Computed values

[r²SCAN] Nb6AlTe (Pm-3): ħω_ph at 50% of cumulative ρ(77 K) = 17 meV
[PBEsol+SOC] Sr2Pb3 (P4/mbm): ħω_ph at 50% of cumulative ρ(77 K) = 4.5 meV